Calculated properties

Within a photovoltaic cell's simulation (drift-diffusion, with HSE06's gap and AMSET on r²SCAN's bands), tetragonal lithium cadmium indium telluride (LiCd2InTe4) (space group I-42m) is found to have a η_cell under lamp irradiation of 28.5 %, a J–V curve fill factor under lamp irradiation of 78 %, a short-circuit current per unit incident power under lamp illumination of 444 mA/W and an open-circuit voltage under lamp illumination of 0.82 V. Within a photovoltaic cell's simulation (drift-diffusion, with HSE06's gap and AMSET on r²SCAN's bands), ullmannite-type IrSbSe is found to have a η_cell under lamp irradiation of 15.9 %, a J–V curve fill factor under lamp irradiation of 78 %, a short-circuit current per unit incident power under lamp illumination of 256 mA/W and an open-circuit voltage under lamp illumination of 0.80 V.